DFT results

| Formula | Space group | System | Method | Net magnetic moment [μB/atom] |
|---|---|---|---|---|
| MnTiF6 | Fm-3m | -0.5% biaxial strain in the (111) plane | PBEsol+SOC | 0.62 |
| tetragonal Ir3Ge | I4/mcm, No. 140 | - | DFT (r2SCAN) | 0.00 |